Calculations on HfZrVS6 (space group P3m1) with rev-vdW-DF2 yield a cell length a of 3.526 angstrom, a unit cell dimension c of 17.12 angstrom, a D_calc of 4.621 g/cc and a mean distance to the closest neighbouring atom of 2.496 angstrom.